DFT results

Q: What does DD-RSH-CAM with spin-orbit coupling give for Na3Sr2TaO6 (sodium strontium tantalum oxide) (space group C2/m, monoclinic)?
A: The computed DD-RSH-CAM direct–fundamental gap difference E_g,dir − E_g is 0.00 eV.

Q: What does DD-RSH-CAM with spin-orbit coupling give for monoclinic Y2WO6?
A: The computed DD-RSH-CAM direct–fundamental gap difference E_g,dir − E_g is 0.00 eV.

Task: estimate the DD-RSH-CAM with spin-orbit coupling result for SrCaYBiO6 (space group P-1, triclinic).
Answer: computed DD-RSH-CAM direct–fundamental gap difference E_g,dir − E_g 0.23 eV